Calculated properties

| crystal | space group | functional | result |
|---|---|---|---|
| ScSI | R-3m | PET-OMAD-S+D3(BJ) (machine-learned potential) | cell volume V (hexagonal axes) 450.4 Å³; number of formula units Z 6 |
| MgPt3O8 | R-3m | MACE-MPA-0+D3(BJ) (machine-learned potential) | cell volume V (hexagonal axes, 36 atoms) 415.0 Å³ |
| Ta4As3Te | P-6m2 | r2SCAN meta-GGA | cell volume V (Z = 1) 146.6 Å³ |
| NaLi3O2 | P-4m2 | r2SCAN meta-GGA | cell volume V (6 atoms) 58.08 Å³ |
| copper indium disulfide | R3m | PET-OMat-S (machine-learned potential) | cell volume V (hexagonal axes, Z = 3) 260.8 Å³ |
| Nb3Si2 | P4/mbm | r²SCAN+rVV10 | cell volume V (Z = 2) 157.8 Å³ |
| Sn3NbGa2N2 | P3m1 | HSE06 hybrid DFT | cell volume V 155.3 Å³; number of formula units Z 1 |
| Ta2WMo3P2 | Fmm2 | r2SCAN meta-GGA | cell volume V 960.6 Å³; number of formula units Z 8 |
| Sr7Cu16ZnO24 | Pm | r²SCAN+U | cell volume V 625.9 Å³; number of atoms in the cell 48; volume per atom 13.04 Å³ |
| TbPdGe2 | Immm | r2SCAN meta-GGA | cell volume V 617.3 Å³; number of formula units Z 8 |
| silver gallium germanium sulfide | I-4 | r2SCAN meta-GGA | cell volume V 318.4 Å³; number of atoms in the cell 14 |
| ε-elemental iron | - | PET-OMAD-S (machine-learned potential) | cell volume V 19.62 Å³; number of atoms in the cell 2; volume per atom 9.812 Å³ |
| Ba4N12Te | R-3 | r2SCAN meta-GGA | cell volume V (hexagonal axes) 1017 Å³; number of atoms in the cell 51 |
| caesium antimony bromide | P-3m1 | r²SCAN+rVV10 | cell volume V 512.8 Å³; number of formula units Z 1; volume per atom 36.63 Å³ |
| Pa2NTe2 | P-3m1 | vdW-DF-cx | cell volume V 123.5 Å³; number of formula units Z 1; volume per atom 24.69 Å³ |
| HfZrTi4 | P6mm | r2SCAN meta-GGA | cell volume V 343.8 Å³; number of atoms in the cell 18 |